First-principles data

crystal & space group & functional & remark & result \\
\hline
monoclinic S3 Se3 Ti1 Zr2 & Cm, monoclinic & PET-OMat-S+D3(BJ) (machine-learned potential) & - & unit-cell volume 397.9 Å³; number of atoms in the cell 18 \\
trigonal Hg4 Se1 Te3 & P3m1, trigonal & Stillinger-Weber (force field) & - & unit-cell volume 258.0 Å³; number of atoms in the cell 8 \\
triclinic Cl1 I3 O1 Sr3 & P-1, triclinic & r²SCAN & - & unit-cell volume (16 atoms) 542.4 Å³; volume per atom 33.90 Å³ \\
monoclinic Bi1 F6 O1 Ta1 & P21, monoclinic & r²SCAN & - & unit-cell volume 288.4 Å³; number of atoms in the cell 18 \\
hexagonal B1 Lu1 Ni4 & P6/mmm, hexagonal & r2SCAN+rVV10 & - & unit-cell volume (12 atoms) 140.4 Å³; volume per atom 11.70 Å³ \\
tetragonal Al2 Ba1 Ga3 & I4/mmm, tetragonal & r²SCAN & - & unit-cell volume 547.2 Å³; number of formula units Z 4 \\
B2 CoGa & Pm-3m & r²SCAN & - & unit-cell volume 23.36 Å³; number of formula units Z 1 \\
wurtzite BP & P63mc & rev-vdW-DF2 & - & unit-cell volume (4 atoms) 47.02 Å³; volume per atom 11.76 Å³ \\
cubic Ge1 Mg8 Si3 & Pm-3m, cubic & LDA & - & unit-cell volume 247.3 Å³; number of formula units Z 1 \\
cubic Co1 Fe1 Ga1 Ti1 & F-43m, cubic & LDA & - & unit-cell volume 182.5 Å³; number of formula units Z 4 \\
rhombohedral Ca1 Ge1 Te2 & R-3m, rhombohedral & r2SCAN+rVV10 & - & unit-cell volume (hexagonal axes) 353.4 Å³; number of atoms in the cell 12 \\
tetragonal Ag1 Cu1 Hg1 I4 & I-4, tetragonal & SevenNet-l3i5 (machine-learned potential) & - & unit-cell volume 529.2 Å³; number of atoms in the cell 14; volume per atom 37.80 Å³ \\
tetragonal Ag2 N1 Sr4 & I4/mmm, tetragonal & r²SCAN & - & unit-cell volume 430.7 Å³; number of atoms in the cell 14; volume per atom 30.76 Å³ \\
Ta8PdCu & R-3m & r2SCAN+rVV10 & - & unit-cell volume (hexagonal axes, 30 atoms) 510.6 Å³ \\
cubic Fe1 Ga3 N4 & P-43m, cubic & r²SCAN & not the ground state & unit-cell volume (8 atoms) 92.24 Å³ \\
monoclinic Cl2 Hg1 O2 Pb2 & C2/m, monoclinic & r2SCAN+rVV10 & - & unit-cell volume 302.5 Å³; number of formula units Z 2 \\